Computed values

According to RPA@PBEsol, NbCr3C4 (Pm-3m, cubic) (remark: doubtful: it includes the strain energy of another functional's geometry) has an energy of mixing from NbC and CrC in the Fm-3m structure of 91.89 meV/atom.